compound & space group & system & theory & remark & result \\
\hline
SrPd2SnAs & P4/nmm & - & DFT (r2SCAN) & - & interband imaginary permittivity ε″ at 0.5 eV 27; interband imaginary permittivity ε″ at 0.75 eV 34; interband imaginary permittivity ε″ at 1 eV 31; interband imaginary permittivity ε″ at 1.25 eV 27; interband imaginary permittivity ε″ at 1.5 eV 17; interband imaginary permittivity ε″ at 2 eV 9.3 \\
NiAg$_2$ & #139 & - & EAM (force field) & - & softest optical mode frequency at q = 0 (negative if unstable) 98.17 cm^-1 \\
La$_3$Ni$_2$Rh$_2$Si$_4$ & #71 & - & DFT (r2SCAN) & - & Rh 4d orbital occupancy per atom 8.4; centroid of the occupied Rh 4d PDOS (E$_F$ = 0) -2.56 eV; Si 3p orbital occupancy per atom 2.9; centroid of the occupied Si 3p PDOS (E$_F$ = 0) -3.08 eV \\
PtSbAs & P213 & - & hybrid DFT (HSE06) & doubtful: it includes the strain energy of another functional's geometry & E$_f$ -0.65 eV atom⁻¹ \\
MnVSe$_3$ & #11 & - & DFT (r2SCAN) & - & V/N 20.4 Å3/atom \\
YAg$_3$Sc$_2$S$_6$ & #12 & - & DFT (r2SCAN) & - & E(VB) − E(VB−1) 0.26 eV \\
Ba$_5$Ca$_4$Mg$_2$ & #55 & - & DFT (r2SCAN) & - & V/N 50.1 Å3/atom \\
Mg$_2$Cd$_3$Se$_3$Te$_2$ & #160 & - & DFT-PBEsol & - & hole effective mass (harmonic mean over directions) 0.240 m0; isotropic shear modulus μ (Hill approximation) 14.17 GPa; aggregate Young's modulus Y (VRH) 38.44 GPa; single-crystal elastic constant C11 67.92 GPa; single-crystal elastic constant C12 35.06 GPa \\
NaEuP$_3$O$_9$ & #2 & - & DFT (r2SCAN) & - & sodium electric field gradient (V$_{zz}$) 1.04 ×10²¹ V/m²; EFG asymmetry (Na) 0.75; Na quadrupolar coupling magnitude 2.62 MHz; position of the highest-frequency peak in the sodium NQR spectrum 1.43 MHz; europium electric field gradient (V$_{zz}$) 12.6 ×10²¹ V/m²; EFG asymmetry (Eu) 0.30 \\
LaScS2 & R-3m & - & hybrid DFT (HSE06) & - & calculated bandgap energy 0.00 eV \\
Heusler ScPd2In & Fm-3m & (110) surface, 4.6 Å film & hybrid DFT (HSE06) & - & calculated bandgap energy 0.00 eV \\
KBaBiO$_4$ & #107 & - & hybrid DFT (HSE06) & - & calculated minimum direct band gap 2.86 eV; calculated band gap with SOC 2.47 eV; calculated direct gap E$_g$,dir with spin-orbit coupling included 2.85 eV \\
Sm$_2$ReO$_5$ & #85 & - & DFT (r2SCAN) & - & ω$_{max}$ 779 cm^-1; arithmetic mean of the phonon frequencies 324 cm^-1; Debye temperature from the mean lattice vibrational frequency 621 K; largest phonon band gap 44 cm^-1; zero-point energy 60.2 meV/atom; specific heat c$_v$ at 298 K 0.280 J/(g K) \\
TaNb$_{14}$Pt & #65 & - & DFT (r2SCAN) & - & worst-axis ρ$_{0λ}$ 10.1 ×10⁻¹⁶ Ω m² \\
Ni$_2$Pt$_2$Cu & #71 & - & DFT (r2SCAN) & - & spectral reflectance R(λ) at 450 nm 61 %; spectral reflectance R(λ) at 550 nm 67 %; spectral reflectance R(λ) at 633 nm 71 %; spectral reflectance R(λ) at 650 nm 72 % \\
LaFe$_4$Al & #65 & - & DFT (r2SCAN) & - & average atomic basin volume of lanthanum from Bader analysis 21.0 Å3; average atomic basin volume of iron from Bader analysis 15.9 Å3; average atomic basin volume of aluminum from Bader analysis 13.5 Å3 \\